Computed values

formula	space group	system	functional	result
Ge2LaY	Amm2, #38	-	r²SCAN	states at the Fermi level per eV per atom of its element (La 5d) 0.73; states at the Fermi level per eV per atom of its element (La 4f) 0.071; states at the Fermi level per eV per atom of its element (Y 4d) 0.82; states at the Fermi level per eV per atom of its element (Ge 4s) 0.014; states at the Fermi level per eV per atom of its element (Ge 4p) 0.22
Co3Ga2Sm	P6/mmm, #191	-	r²SCAN	states at the Fermi level 0.60 per eV per atom
CaLi2O7P2	R32, #155	-	r²SCAN	mean electron mass 0.62 electron masses
LaZnFeTiO6	Pc	-	r2SCAN+U	electrons per atom (filled shells, La 5d) 1.2; band centre from the valence band top (filled shells, La 5d) -2.99 eV; electrons per atom (filled shells, La 4f) 0.2; band centre from the valence band top (filled shells, La 4f) -1.95 eV; electrons per atom (filled shells, Zn 3d) 9.9; band centre from the valence band top (filled shells, Zn 3d) -4.84 eV
BaCuTe3Y	Cmcm, #63	Cu interstitial migration, ion charge: 1, path: the easiest	HSE06 on a learned potential's paths	migration barrier 0.72 eV
Au4Ge3SiSr2	P-4m2, #115	-	r²SCAN	electrons per atom (filled shells, Si 3p) 3.1; band centre from the Fermi level (filled shells, Si 3p) -3.41 eV
ScAlN2(110) [Pmc2_1] [wurtzite (10-10)] with a BaTiO3(11-20) [R3m] overlayer	-	-	r2SCAN+rVV10	work of separation 1.64 J/m²; shortest distance across 1.88 Å; interface dipole 0.04 eV
Ca2Rh3Cd	R-3m	on the lattice of Ca2Rh3Zn	GGA-PBEsol	density of states within about 0.2 eV of the Fermi level 0.701 states/eV per atom